Computed values

With r²SCAN+rVV10, we obtain for Fr2AgAmI6 in Fm-3m a highest I NQR frequency of 114 MHz.
Calculations on Fr2NaCeI6 in Fm-3m with r²SCAN+U yield a highest I NQR frequency of 52.6 MHz.
Calculations on C12H16AgBF4N4O2 in P-4 with r²SCAN+rVV10 yield a highest O NQR frequency of 3.23 MHz, a Vzz(N) of -5.77 ×10²¹ V/m², a (Vxx − Vyy)/Vzz at the N site of 0.10, a magnitude of CQ(N) of 2.85 MHz, a highest N NQR frequency of 2.21 MHz and a Vzz(F) of 14.0 ×10²¹ V/m².